| formula | symmetry | method | result |
|---|---|---|---|
| α-AgGaO2 | R-3m | HSE06 | cell volume V (hexagonal axes, Z = 3) 144.4 Å³ |
| CuTeY₂ | R3m | rev-vdW-DF2 | cell volume V (hexagonal axes, Z = 3) 319.4 Å³ |
| Cl₁₁Cu₂Na₇ | P1̄ | r2SCAN | cell volume V (Z = 1) 483.8 Å³ |
| CaGe2S4 | Pnma | r2SCAN | cell volume V (Z = 4) 679.8 Å³ |
| Bi₆LiNaPbSn | R3m | r²SCAN+rVV10 | cell volume V (hexagonal axes) 944.1 Å³; number of formula units Z 3 |
| Mg₄Sn₃Zn | P4/mmm | PET-OMAD-S (machine-learned potential) | cell volume V (Z = 1) 173.3 Å³; volume per atom 21.66 Å³ |
| IrPd₃Si₄ | Pm | PBEsol | cell volume V 115.4 Å³; number of atoms in the cell 8 |
| BaO₆SrZr₂ | P4/mmm | r2SCAN | cell volume V 145.9 Å³; number of formula units Z 1 |